BiSb$_3$S$_2$Te$_4$ [#160]
functional: r2SCAN+D3(BJ)
unit cell volume (hexagonal axes, 30 atoms): 899.9 Å³